Task: estimate the DFT (r2SCAN) result for Ba6In2P (space group No. 14).
Answer: magnetic moment 0.0 μB/atom

Task: estimate the rev-vdW-DF2 result for C15 ZrV2 (space group Fd-3m).
Answer: magnetic moment 0.0 μB/atom

Q: What does DFT (r2SCAN) give for Sc7Sn3N2 (space group No. 65)?
A: The magnetic moment is 0.1 μB/atom.

Task: estimate the DFT (r2SCAN) result for SrPdSbO6 (space group No. 149).
Answer: magnetic moment 0.1 μB/atom

Q: What does r2SCAN+U give for NiTaO(PO4)2 (space group No. 62)?
A: The magnetic moment is 0.0 μB/atom.

Q: What does DFT (r2SCAN) give for YCo4In6 (space group No. 5)?
A: The magnetic moment is 0.0 μB/atom.

Task: estimate the SCAN result for LiCrO2 (space group No. 12) (+1.5% biaxial strain in the (001) plane).
Answer: magnetic moment 0.0 μB/atom

Task: estimate the DFT (r2SCAN) result for CaFe4Sn6 (space group I-42m).
Answer: magnetic moment 0.0 μB/atom